{"compound": "Cd5ZnSe2S2Te2", "space_group": "Cm, No. 8", "method": "HSE", "cell volume (24 atoms) [Å³]": 689.3}
{"compound": "RbAcZnTe3", "space_group": "P21/m, No. 11", "method": "r2SCAN+rVV10", "cell volume [Å³]": 475.4, "number of formula units Z": 2}